First-principles data

## β-NaFeO2-type magnesium silicon nitride
r2SCAN results
strongest Raman line: 626 cm-1
strongest Raman line percent of area: 17
strongest Raman line efficiency: 12 ×10⁻⁹ per cm per sr
total Raman efficiency: 71 ×10⁻⁹ per cm per sr
mean electronic permittivity: 4.08